First-principles data

Calculations on Eu$_{\mathrm{Cd}}$ in ZnCdSe$_{2}$ (I$\bar{4}$2d) (in the growth environment that most promotes this defect) with r²SCAN+rVV10 with HSE06 band edges yield a formation energy ΔE$_{f}$ with the Fermi level at the center of the bandgap of 1.28 eV. With r²SCAN+rVV10, we obtain for HoLa$_{2}$Tl$_{3}$Te$_{6}$ (C2/m) a density of states effective mass for electrons of 2.2 m_0, an effective density of states for electrons at T = 300 K of 8.2e+19 per cm³, an energy difference between the first and second conduction bands of 0.18 eV, an effective mass (holes) of 0.27 m_0, a density-of-states mass m$_{d}$* for holes of 0.26 m_0 and a 300 K effective density of valence-band states N$_{V}$ of 3.4e+18 per cm³. With r2SCAN meta-GGA, we obtain for SnPtCe (P$\bar{6}$2m) an electronic DOS at the Fermi energy of 0.32 per eV per atom. Calculations on a β-In0.5Al1.5O3/β-Ga1.5Al0.5O3 heterostructure, pseudomorphic on β-In0.5Al1.5O3(001) with a dielectric-dependent hybrid + spin-orbit coupling (remark: this method failed a lab check: barrier for holes) yield a VBO (β-In0.5Al1.5O3 − β-Ga1.5Al0.5O3) of -0.325 eV. Calculations on ScPtAu2 (I4/mmm) with r2SCAN meta-GGA yield an unscreened Drude plasma energy of 4.83 eV, a lowest unscreened intraband plasma energy over electric-field directions of 4.69 eV, a solar absorptance of an opaque sample of 49 %, a light transmittance τ$_{v}$ of a 10 nm layer of 19 %, a width of the energy range where the principal components of Re ε differ in sign of 0.00 eV and an average interband contribution to Im(ε) in the 800–2500 nm range of 9.5. With r²SCAN+U, we obtain for SrMoSiO5 (C2/c) a root-mean-square displacement of Sr along one axis at 0 K of 0.044 Å, a root-mean-square displacement of Mo along one axis at 0 K of 0.031 Å, a root-mean-square displacement of Si along one axis at 0 K of 0.040 Å and a root-mean-square displacement of O along one axis at 0 K of 0.056 Å. With r2SCAN meta-GGA, we obtain for La6Cu3Ni (Amm2) (-0.5% uniaxial strain along [010]) an average volume per atom of 26.7 A^3/atom. With r²SCAN-L, we obtain for HfVMo2N4 (P3m1) (+1% biaxial strain in the (0001) plane) a computed electronic band gap of 0.00 eV.